Simulation summary

At the r²SCAN level, cubic ZrO2 (Fm-3m) shows a unit cell volume of 131.8 Å³ and a number of formula units Z of 4.